compound & space group & theory & remark & result \\
\hline
PbAl2HfO6 & R32 & PBE & - & unit cell volume (hexagonal axes, Z = 3) 321.8 Å³; volume per atom 10.73 Å³ \\
TaNb3Ni2 & Amm2 & HSE06 & - & unit cell volume (12 atoms) 183.0 Å³ \\
Mg3ZnSn2O8 & R-3m & MACE-MPA-0 (machine-learned potential) & - & unit cell volume (hexagonal axes) 491.5 Å³; number of formula units Z 3; volume per atom 11.70 Å³ \\
trigonal CIn2S & P3m1 & PET-OMAD-S (machine-learned potential) & - & unit cell volume 82.54 Å³; number of formula units Z 1 \\
Ga2Al2N3Sb & Amm2 & r2SCAN & - & unit cell volume 254.4 Å³; number of atoms in the cell 16; volume per atom 15.90 Å³ \\
BaCaFeH6 & F-43m & r2SCAN & - & unit cell volume (Z = 4) 423.0 Å³ \\
orthorhombic K-Sr-Bi compound KSrBi & Pnma & r2SCAN & - & unit cell volume 504.4 Å³; number of atoms in the cell 12 \\
monoclinic Cl2Mo5O14 & Cm & r2SCAN & - & unit cell volume (84 atoms) 1300 Å³ \\
cubic CsLiO4Se & F-43m & r2SCAN & - & unit cell volume 538.6 Å³; number of formula units Z 4 \\
orthorhombic calcium magnesium lead phosphide (CaMgPb2P4) & Ama2 & PBEsol & - & unit cell volume (32 atoms) 913.9 Å³ \\
La2SiO5 & P21/c & r2SCAN & - & unit cell volume 471.7 Å³; number of formula units Z 4 \\
orthorhombic magnesium molybdenum oxide (Mg4Mo6O15) & Fmm2 & r2SCAN & - & unit cell volume 1103 Å³; number of atoms in the cell 100; volume per atom 11.03 Å³ \\
trigonal C7GePb2Si6 & P3m1 & LDA & - & unit cell volume 211.1 Å³; number of atoms in the cell 16 \\
Sr3CaAu4As4 & C2/m & PBEsol & - & unit cell volume (24 atoms) 563.7 Å³; volume per atom 23.49 Å³ \\
cubic Au-Mn compound AuMn & Pm-3m & WC & not the ground state & unit cell volume (2 atoms) 32.06 Å³ \\
orthorhombic W-Mo compound WMo & Cmme & EAM (force field) & - & unit cell volume 126.2 Å³; number of atoms in the cell 8; volume per atom 15.78 Å³ \\